{"formula": "Al2GeTe", "sg": "I-42d", "xc": "HSE06 with spin-orbit coupling", "Eg (HSE06+SOC) [eV]": 1.40, "HSE06 valence-band split-off energy [eV]": 0.498, "HSE06 spin splitting at the valence band maximum [meV]": 0.000, "HSE06 k-linear spin-splitting coefficient at the VBM [eV Å]": 0.00, "HSE06 Rashba fraction of the VBM spin texture [%]": 0.00, "HSE06 spin splitting at the conduction band minimum [meV]": 0.000}